According to DFT (r2SCAN), NbSi [Cmcm] has a phonon-limited resistivity along the most conductive direction at 300 K of 24.48 μΩ cm.
According to DFT (PBEsol), GaN$_2$SiTa$_4$ [#187] has a theoretical band gap of 0.0 eV.